Calculated properties

compound	space group	case	theory	remark	result
Ag4Au3Sn	No. 71	-	r²SCAN	-	Sn 5p electron count per atom (filled states) 3.0; Sn 5p-band center vs. EF (occupied states) -3.74 eV
VPd5Pt6	No. 71	-	r²SCAN	-	computed band gap including spin-orbit coupling 0.00 eV
Mg5Pd2Au	No. 55	-	r²SCAN	-	imaginary dielectric function ε2 (interband only) at 0.5 eV 140; imaginary dielectric function ε2 (interband only) at 0.75 eV 64; imaginary dielectric function ε2 (interband only) at 1 eV 33; imaginary dielectric function ε2 (interband only) at 1.25 eV 20; imaginary dielectric function ε2 (interband only) at 1.5 eV 15; imaginary dielectric function ε2 (interband only) at 2 eV 11
Ag2Mn3(P2O7)2	No. 2	-	r²SCAN+U	-	energy above the convex hull 0.0 meV per atom; mass per unit volume 4.42 g/cc
AgF	No. 139	-	rVV10	-	D(E) averaged from about 0.2 eV below to about 0.2 eV above EF 0.330 states/eV per atom; mean magnitude of the group velocity on the Fermi surface 2.235 10⁵ m/s
CuFeAlO4	No. 91	-	r²SCAN+U	-	E_form -2.0 eV per atom
La6ZnSn2	No. 189	-	r²SCAN	-	NN La–Zn separation 3.02 Å; NN La–Sn separation 3.37 Å
rhombohedral KLaS2(10-11) covered by orthorhombic Sb2S3(101)	-	-	r²SCAN+rVV10 with HSE06 band edges	-	hole barrier from Sb2S3 into KLaS2 0.82 eV; electron barrier from KLaS2 into Sb2S3 -0.84 eV
Sr2AuSb	No. 225	(110) facet, 8.2 Å film	HSE06	-	mean distance to the closest neighbouring atom 3.329 Å; height difference between the highest and lowest nuclei in the film 5.668 Å; minimum interatomic distance 3.271 Å
ScMgAl2	No. 131	-	r²SCAN	-	electrical resistivity of a square nanowire 8 nm wide at 300 K (r2SCAN, with any SOC correction) 25.4 micro-ohm cm; Drude relaxation time at 300 K (r2SCAN, with any spin-orbit correction) 22.2 fs; phonon contribution to the resistivity at 77 K from Ziman's formula with the r2SCAN functional and any spin-orbit coupling (SOC) correction 0.99 micro-ohm cm; bare plasma frequency from the r2SCAN functional, after any correction for spin-orbit effects 4.67 eV; relative increase in electron-phonon resistivity with temperature at 300 K in r²SCAN (spin-orbit correction included, if any) 0.393 % per K; resistivity anisotropy ρ_max/ρ_min (r2SCAN, with any spin-orbit correction) 1.27
RbHgBiBr3Cl3	P1	-	PBEsol+D3(BJ)	doubtful: it includes the strain energy of another functional's geometry	mixing energy relative to RbHgBiBr6 and RbHgBiCl6 in the P312 structure -0.032 meV per atom
DyPtAl	No. 62	-	r²SCAN	metallic, and in good metals electrons carry most of the heat	Wiedemann–Franz electronic thermal conductivity at 300 K 22 W/m·K; K/μ 3.10; P-wave velocity VP 4.02 km/s; shear-wave speed cs 1.91 km/s; mean sound velocity vm 2.15 km/s; Debye temperature 238 K; κL,min 0.60 W/m·K